First-principles data

Compound	Symmetry	Theory	Direct absorption onset at α = 1 μm⁻¹ [eV]	Calculated absorption edge offset above Eg [eV]	Direct absorption onset at α = 10 μm⁻¹ [eV]	Direct optical absorption coefficient α at λ = 589 nm [per μm]	Theoretical maximum power conversion efficiency of a 0.5 μm thick solar cell from direct absorption [%]
CH2ClHgN5	P21/c	r2SCAN+rVV10 shifted to the HSE06 gap	4.54	0.58	5.09	0.00	0.0
CuSn(PO4)2	P21/m	r2SCAN shifted to the HSE06 gap	4.32	0.00	4.36	0.00	0.0
BaGeSiS4	P21/m	r2SCAN+rVV10 shifted to the HSE06 gap	3.65	0.25	4.03	0.00	0.8
CdI2-type titanium(II) chloride	-	r2SCAN+U+rVV10 shifted to the HSE06 gap	2.84	0.22	2.87	0.00	5.0
SrCuP2O7	P21/c	r2SCAN shifted to the HSE06 gap	4.39	0.03	5.12	0.00	0.0
RbPbVO4	P21/m	r2SCAN shifted to the HSE06 gap	4.90	0.10	4.97	0.00	0.0
Rb2Al2V2O9	P-1	r2SCAN shifted to the HSE06 gap	5.16	0.02	5.39	0.00	0.0
zirconium(IV) oxide (ZrO2)	Pbca	r2SCAN shifted to the HSE06 gap	5.90	0.47	6.16	0.00	0.0
ZnNbO3F	C2/m	r2SCAN shifted to the HSE06 gap	5.53	0.12	5.81	0.00	0.0
BiGaO3	R3c	r2SCAN shifted to the HSE06 gap + spin-orbit coupling	4.03	0.17	4.11	0.00	0.0
K2ZnPt2O6	C2/m	r2SCAN shifted to the HSE06 gap	3.81	0.13	4.24	0.00	0.2
Cu2ZnTeO6	C2/c	r2SCAN shifted to the HSE06 gap	3.20	0.04	3.25	0.00	2.8
Bi7Ta3O18	C2/m	r2SCAN shifted to the HSE06 gap	4.03	0.49	4.50	0.00	0.1
Cs2MgI3Br	Immm	r2SCAN+rVV10 shifted to the HSE06 gap	4.11	0.17	5.47	0.00	0.0
Ba2HOI	C2/m	r2SCAN+rVV10 shifted to the HSE06 gap	4.58	0.46	5.02	0.00	0.0
Rb8I4Br3Cl	R-3m	r2SCAN shifted to the HSE06 gap + spin-orbit coupling	4.74	0.18	5.82	0.00	0.0
AgGaSiS4	I-4	r2SCAN shifted to the HSE06 gap	3.91	0.35	4.07	0.00	0.1
BeGa2S4	I-42m	r2SCAN shifted to the HSE06 gap	3.50	0.08	4.35	0.00	1.2
Li2TlRhF6	C2/c	r2SCAN shifted to the HSE06 gap	4.44	0.28	5.60	0.00	0.0
Mg2HgZnS4	I-42m	r2SCAN shifted to the HSE06 gap	2.82	0.03	3.75	0.00	6.7
cesium tetratellurite (Cs2Te4O9)	I-42d	r2SCAN shifted to the HSE06 gap	4.00	0.19	4.21	0.00	0.1
LiCmMo2O8	I-4	r2SCAN shifted to the HSE06 gap	4.76	0.24	4.96	0.00	0.0
SrAl3AmO7	Cmm2	r2SCAN shifted to the HSE06 gap	3.70	0.15	5.72	0.00	0.3
C22H36CuN6O12	P-1	r2SCAN+rVV10 shifted to the HSE06 gap	4.79	1.00	5.52	0.00	0.0